Compound; Space group; Theory; Result
Cs3 Ho1 Sb2; Ibam; r2SCAN+rVV10; "electron effective mass m_n* (density of states) 0.49 m₀; effective conduction band density of states (300 K) 8.6e+18 cm⁻³; energy separation between the two lowest conduction bands 0.27 eV; hole mass 0.73 m₀; valence-band density-of-states effective mass 1.1 m₀; valence band effective density of states N_v at 300 K 2.9e+19 cm⁻³"
Mg3 Mn4 O7; Immm; r2SCAN+U; "electron effective mass m_n* (density of states) 0.34 m₀; effective conduction band density of states (300 K) 4.9e+18 cm⁻³; splitting between the lowest CB and the next like-spin CB 1.50 eV; hole mass 4.6 m₀; valence-band density-of-states effective mass 8.5 m₀; valence band effective density of states N_v at 300 K 6.2e+20 cm⁻³"
Ca2 Ir1 O4; Pbca; r2SCAN; "electron effective mass m_n* (density of states) 15 m₀; effective conduction band density of states (300 K) 1.5e+21 cm⁻³; splitting between the lowest CB and the next like-spin CB 0.00 eV; hole mass 1.8 m₀; valence-band density-of-states effective mass 5.7 m₀; valence band effective density of states N_v at 300 K 3.4e+20 cm⁻³"
NaCa₂C₃H; P4/mbm; r2SCAN; "electron effective mass m_n* (density of states) 2.2 m₀; effective conduction band density of states (300 K) 8.2e+19 cm⁻³; energy separation between the two lowest conduction bands 0.21 eV; hole mass 0.64 m₀; valence-band density-of-states effective mass 0.71 m₀; valence band effective density of states N_v at 300 K 1.5e+19 cm⁻³"
Ba1 S5 Y2 Zn1; I4/mcm; r2SCAN; "electron effective mass m_n* (density of states) 0.57 m₀; effective conduction band density of states (300 K) 1.1e+19 cm⁻³; energy separation between the two lowest conduction bands 0.94 eV; hole mass 0.81 m₀; valence-band density-of-states effective mass 0.77 m₀; valence band effective density of states N_v at 300 K 1.7e+19 cm⁻³"
CsRb3Cd2Pb2; Pm; r2SCAN; "electron effective mass m_n* (density of states) 0.44 m₀; effective conduction band density of states (300 K) 7.4e+18 cm⁻³; energy separation between the two lowest conduction bands 0.21 eV; hole mass 1.5 m₀; valence-band density-of-states effective mass 2.3 m₀; valence band effective density of states N_v at 300 K 8.8e+19 cm⁻³"
Ba(SCN)Cl; P21/m; r2SCAN; "electron effective mass m_n* (density of states) 2.3 m₀; effective conduction band density of states (300 K) 8.8e+19 cm⁻³; energy separation between the two lowest conduction bands 0.17 eV; hole mass 3.1 m₀; valence-band density-of-states effective mass 4.5 m₀; valence band effective density of states N_v at 300 K 2.4e+20 cm⁻³"
wurtzite-derived Mg₂SbN₃; -; r2SCAN; "electron effective mass m_n* (density of states) 0.24 m₀; effective conduction band density of states (300 K) 2.9e+18 cm⁻³; energy separation between the two lowest conduction bands 2.34 eV; hole mass 1.1 m₀; valence-band density-of-states effective mass 2.2 m₀; valence band effective density of states N_v at 300 K 8e+19 cm⁻³"
Cs2NaAsBr6; Fm-3m; r2SCAN+rVV10; "electron effective mass m_n* (density of states) 1.1 m₀; effective conduction band density of states (300 K) 2.9e+19 cm⁻³; energy separation between the two lowest conduction bands 1.07 eV; hole mass 2.2 m₀; valence-band density-of-states effective mass 7.3 m₀; valence band effective density of states N_v at 300 K 4.9e+20 cm⁻³"
Ba1 O10; P4/mmm; r2SCAN+rVV10; "electron effective mass m_n* (density of states) 6.3 m₀; effective conduction band density of states (300 K) 3.9e+20 cm⁻³; splitting between the lowest CB and the next like-spin CB 0.27 eV; hole mass 3.1 m₀; valence-band density-of-states effective mass 4.1 m₀; valence band effective density of states N_v at 300 K 2.1e+20 cm⁻³"
At2 Fe1; Ibam; r2SCAN+rVV10; "electron effective mass m_n* (density of states) 6.0 m₀; effective conduction band density of states (300 K) 3.7e+20 cm⁻³; splitting between the lowest CB and the next like-spin CB 0.03 eV; hole mass 11 m₀; valence-band density-of-states effective mass 12 m₀; valence band effective density of states N_v at 300 K 1e+21 cm⁻³"
TlErS2; R-3m; r2SCAN+rVV10; "electron effective mass m_n* (density of states) 2.1 m₀; effective conduction band density of states (300 K) 7.5e+19 cm⁻³; energy separation between the two lowest conduction bands 0.27 eV; hole mass 0.36 m₀; valence-band density-of-states effective mass 0.41 m₀; valence band effective density of states N_v at 300 K 6.7e+18 cm⁻³"
O3 Ti1 V1; P1; r2SCAN+U; "electron effective mass m_n* (density of states) 4.8 m₀; effective conduction band density of states (300 K) 2.7e+20 cm⁻³; splitting between the lowest CB and the next like-spin CB 0.08 eV; energy of the opposite-spin conduction band minimum above the CBM 0.11 eV; hole mass 14 m₀; valence-band density-of-states effective mass 13 m₀"
Bi1 La1 Na2 Te4; P2/m; r2SCAN+rVV10; "electron effective mass m_n* (density of states) 0.34 m₀; effective conduction band density of states (300 K) 5e+18 cm⁻³; energy separation between the two lowest conduction bands 0.81 eV; hole mass 0.59 m₀; valence-band density-of-states effective mass 0.81 m₀; valence band effective density of states N_v at 300 K 1.8e+19 cm⁻³"
Ba2 Ir1 O4; P4/mmm; r2SCAN; "electron effective mass m_n* (density of states) 12 m₀; effective conduction band density of states (300 K) 1e+21 cm⁻³; splitting between the lowest CB and the next like-spin CB 0.00 eV; hole mass 12 m₀; valence-band density-of-states effective mass 15 m₀; valence band effective density of states N_v at 300 K 1.4e+21 cm⁻³"
F1 La1 S1; P-6m2; r2SCAN; "electron effective mass m_n* (density of states) 0.46 m₀; effective conduction band density of states (300 K) 7.8e+18 cm⁻³; energy separation between the two lowest conduction bands 1.69 eV; hole mass 1.4 m₀; valence-band density-of-states effective mass 2.4 m₀; valence band effective density of states N_v at 300 K 9.4e+19 cm⁻³"
Na1 Pa1 S1 Se2; Cmcm; r2SCAN+rVV10; "electron effective mass m_n* (density of states) 16 m₀; effective conduction band density of states (300 K) 1.6e+21 cm⁻³; energy separation between the two lowest conduction bands 0.00 eV; hole mass 1.1 m₀; valence-band density-of-states effective mass 2.3 m₀; valence band effective density of states N_v at 300 K 8.7e+19 cm⁻³"
Al1 O6 Pu1 Sr1; P-31c; r2SCAN; "electron effective mass m_n* (density of states) 17 m₀; effective conduction band density of states (300 K) 1.7e+21 cm⁻³; splitting between the lowest CB and the next like-spin CB 0.00 eV; energy of the opposite-spin conduction band minimum above the CBM 0.22 eV; hole mass 3.0 m₀; valence-band density-of-states effective mass 1.9 m₀"
Ca1 Mo1 O5 Si1; C2/c; r2SCAN+U; "electron effective mass m_n* (density of states) 3.9 m₀; effective conduction band density of states (300 K) 2e+20 cm⁻³; splitting between the lowest CB and the next like-spin CB 1.05 eV; hole mass 1.2 m₀; valence-band density-of-states effective mass 8.8 m₀; valence band effective density of states N_v at 300 K 6.6e+20 cm⁻³"
Ge1 Rb1 S4 Y1; P2₁/m; r2SCAN+rVV10; "electron effective mass m_n* (density of states) 1.9 m₀; effective conduction band density of states (300 K) 6.3e+19 cm⁻³; energy separation between the two lowest conduction bands 0.32 eV; hole mass 1.1 m₀; valence-band density-of-states effective mass 2.3 m₀; valence band effective density of states N_v at 300 K 8.7e+19 cm⁻³"
Cs2 F6 Pb1; P-3m1; r2SCAN; "electron effective mass m_n* (density of states) 1.1 m₀; effective conduction band density of states (300 K) 3e+19 cm⁻³; energy separation between the two lowest conduction bands 4.88 eV; hole mass 17 m₀; valence-band density-of-states effective mass 27 m₀; valence band effective density of states N_v at 300 K 3.4e+21 cm⁻³"
Ni2 O5 Sr3; Immm; r2SCAN+U; "electron effective mass m_n* (density of states) 2.1 m₀; effective conduction band density of states (300 K) 7.6e+19 cm⁻³; energy separation between the two lowest conduction bands 0.39 eV; hole mass 2.6 m₀; valence-band density-of-states effective mass 5.3 m₀; valence band effective density of states N_v at 300 K 3.1e+20 cm⁻³"
Rb2PdTe3O12; R-3m; r2SCAN; "electron effective mass m_n* (density of states) 4.7 m₀; effective conduction band density of states (300 K) 2.6e+20 cm⁻³; energy separation between the two lowest conduction bands 0.35 eV; hole mass 3.6 m₀; valence-band density-of-states effective mass 8.2 m₀; valence band effective density of states N_v at 300 K 5.8e+20 cm⁻³"
Ca2 S4 Si1; Ama2; r2SCAN; "electron effective mass m_n* (density of states) 1.9 m₀; effective conduction band density of states (300 K) 6.4e+19 cm⁻³; energy separation between the two lowest conduction bands 0.23 eV; hole mass 1.3 m₀; valence-band density-of-states effective mass 1.4 m₀; valence band effective density of states N_v at 300 K 4e+19 cm⁻³"